crystal & space group & method & remark & result \\
\hline
orthorhombic boron monoarsenide & Fmm2, #42 & rev-vdW-DF2 & doubtful & cell parameter along the b axis 7.653 Å \\
monoclinic ordered Sn0.5Ge0.5Te & Cm, #8 & LDA & - & cell parameter along the b axis 4.275 Å; unit-cell parameter c 7.435 Å; density 6.646 g cm⁻³; ⟨dNN⟩ 2.890 Å; lattice parameter β (conventional cell) 109.5 °; shortest nearest-neighbor distance 2.825 Å \\